| crystal | symmetry | case | functional | remark | result |
|---|---|---|---|---|---|
| Fe2P-type Pd₂Si | - | - | rSCAN | - | density of states within about 0.2 eV of the Fermi energy 0.194 states/eV per atom |
| Laves phase CsBi2 | Fd-3m | - | WC | doubtful | density of states within about 0.2 eV of the Fermi energy 0.736 states/eV per atom |
| Ba₂SnZn₂ | C2/c, #15 | - | r2SCAN+rVV10 | - | density of states within about 0.2 eV of the Fermi energy 0.599 states/eV per atom |
| BaMgCu | P4/nmm | (100) surface, 4.3 Å film | PBEsol | - | density of states within about 0.2 eV of the Fermi energy 0.834 states/eV per atom |
| AsBiY₂ | P4/nmm, #129 | - | PBEsol | - | density of states within about 0.2 eV of the Fermi energy 0.253 states/eV per atom |
| In₂NTi₆ | P-3m1, #164 | under 4.5 GPa pressure | SOGGA | - | density of states within about 0.2 eV of the Fermi energy 1.161 states/eV per atom |
| Al₂FeZr₆ | P-62m, #189 | - | revTPSS | - | density of states within about 0.2 eV of the Fermi energy 1.131 states/eV per atom |
| Cu₂PdSn₄ | R-3m, #166 | - | PBEsol | - | density of states within about 0.2 eV of the Fermi energy 0.367 states/eV per atom |
| PtSnZn | F-43m, #216 | - | HSE06 | - | density of states within about 0.2 eV of the Fermi energy 0.328 states/eV per atom; average Fermi velocity 12.79 10⁵ m/s; Voigt–Reuss–Hill shear modulus 26.00 GPa; VRH Young's modulus 72.69 GPa; single-crystal elastic constant C11 145.1 GPa; single-crystal elastic constant C12 105.1 GPa |
| AsBaPt₂ | I-42d, #122 | under 0.5 GPa pressure | HISS | doubtful | density of states within about 0.2 eV of the Fermi energy 0.184 states/eV per atom |
| AlCuIrTi(110) surface | F-43m, #216 | 8.5 Å thick layer | r2SCAN | - | density of states within about 0.2 eV of the Fermi energy 0.675 states/eV per atom |
| MnRh₃Sc₂ | P-3m1, #164 | - | rVV10+SOC | - | density of states within about 0.2 eV of the Fermi energy 0.293 states/eV per atom; maximum local spin moment 3.692 Bohr magnetons; max. abs. orbital moment on a single atom 0.022 Bohr magnetons |
| AuC₂SiTa₄ | P-6m2, #187 | - | LDA | - | density of states within about 0.2 eV of the Fermi energy 0.458 states/eV per atom |
| LaSr | P-3m1, #164 | - | HSE06 | - | density of states within about 0.2 eV of the Fermi energy 1.104 states/eV per atom; Voigt–Reuss–Hill shear modulus 7.61 GPa; VRH Young's modulus 19.96 GPa; single-crystal elastic constant C11 30.65 GPa; single-crystal elastic constant C12 17.13 GPa; single-crystal elastic constant C13 5.88 GPa |
| Ir₃Nb | P6₃/mmc, #194 | fixed WIr₃ cell | r2SCAN | doubtful | density of states within about 0.2 eV of the Fermi energy 0.320 states/eV per atom |
| Al₂SiZr(100) surface | I4/mmm, #139 | 5.7 Å thick layer | PBEsol | doubtful | density of states within about 0.2 eV of the Fermi energy 0.555 states/eV per atom |